Simulation summary

r2SCAN+U run on triclinic Mg14CdFeSi8O32 (P-1) (remark: the magnetic order is undecided) finished: total spin moment = 4.00 μB/formula unit